Calculated properties

r²SCAN gives a single calcium impurity atom in CuPSiZr in P4/nmm, tetragonal (remark: it replaces Zr) an enthalpy of solution at saturation of 1.35 eV and a volume change of 7.0 Å³ per solute atom.
r²SCAN predicts that dilute B on the N site in NTa2 in P-31m, trigonal has an enthalpy of solution at saturation of 0.09 eV and a volume change of 3.3 Å³ per solute atom.